Computed values

Sc<sub>2</sub>TiCu (P4/mmm, No. 123) / r2SCAN / absorption of a small sphere in water (400 to 700 nm) 22 μm²/μm³ / absorption of a small sphere in water (700 to 1350 nm) 5.3 μm²/μm³